- NiPt2Se3 (P42/mbc): r2SCAN meta-GGA volume of the conventional unit cell 914.9 Å³, number of formula units Z 8
- Pb₄SSeTe₂ (Pmm2, orthorhombic): GFN1-xTB (tight binding) volume of the conventional unit cell (8 atoms) 218.3 Å³
- 1T-Ta$_2$CS$_2$: vdW-DF-cx volume of the conventional unit cell (Z = 1) 78.55 Å³, volume per atom 15.71 Å³
- Ba$_2$Te$_3$ (I4$_1$md): r2SCAN meta-GGA volume of the conventional unit cell 788.4 Å³, number of atoms in the cell 20, volume per atom 39.42 Å³
- Sc$_3$Ir$_4$P$_4$ (Immm): r2SCAN meta-GGA volume of the conventional unit cell (Z = 2) 332.4 Å³
- BiCd$_{24}$Be$_7$Se$_{32}$ (P-43m): DFT (PBEsol) volume of the conventional unit cell 1634 Å³, number of formula units Z 1
- TaCoNiGa (P4/nmm): DFT (PBEsol) volume of the conventional unit cell (Z = 2) 102.2 Å³, volume per atom 12.78 Å³
- Cu3Ir4Ge2 (P-3m1): DFT (PBEsol) volume of the conventional unit cell 118.1 Å³, number of formula units Z 1
- PbLa2S4 (I-42d): r²SCAN+rVV10 volume of the conventional unit cell (Z = 4) 675.4 Å³
- Nb$_2$TeSe$_3$I$_4$ (P-1): r²SCAN+rVV10 volume of the conventional unit cell (20 atoms) 619.0 Å³
- ZrAgGa$_2$ (P4/mmm): DFT (PBEsol) volume of the conventional unit cell (Z = 1) 68.37 Å³
- CaCo$_2$SiGa (I4mm): r2SCAN meta-GGA volume of the conventional unit cell 155.6 Å³, number of formula units Z 2
- Na$_3$Ag$_8$Pb (R3m): r2SCAN meta-GGA volume of the conventional unit cell (hexagonal axes, 36 atoms) 747.4 Å³
- Ge$_5$C$_3$ (P-43m): DFT (PBEsol) volume of the conventional unit cell 115.5 Å³, number of atoms in the cell 8
- LaIn$_3$ (Pm-3m): DFT (PBE) volume of the conventional unit cell 111.1 Å³, number of formula units Z 1
- MnThN$_3$ (Pm-3m): r2SCAN meta-GGA volume of the conventional unit cell (Z = 1) 55.60 Å³
- BaCaAg$_2$AsP (C2/m): DFT (PBEsol) volume of the conventional unit cell 556.1 Å³, number of atoms in the cell 24
- Ca$_2$Sn$_4$Se$_3$S$_3$ (P2/m): SevenNet-l3i5 (machine-learned potential) volume of the conventional unit cell (12 atoms) 315.9 Å³, volume per atom 26.32 Å³
- CaAg$_2$Ge$_2$ (I4/mmm): r2SCAN meta-GGA volume of the conventional unit cell (10 atoms) 203.6 Å³
- Sr$_2$MgCd$_3$ (Cm): r2SCAN meta-GGA (remark: doubtful: two programs disagree under PBEsol) volume of the conventional unit cell 355.4 Å³, number of formula units Z 2, volume per atom 29.62 Å³
- NbW$_7$ (P2/m): DFT (PBEsol) volume of the conventional unit cell 127.1 Å³, number of atoms in the cell 8, volume per atom 15.89 Å³
- Pu$_2$NiSb$_4$ (P-4m2): r²SCAN+rVV10 volume of the conventional unit cell 172.8 Å³, number of atoms in the cell 7, volume per atom 24.69 Å³
- LiMg₂MnH₆ (Fm3̄m, #225): r2SCAN meta-GGA volume of the conventional unit cell 291.6 Å³, number of atoms in the cell 40
- Sc14Al5Hf2N12 (Pmma): r2SCAN meta-GGA volume of the conventional unit cell (66 atoms) 887.7 Å³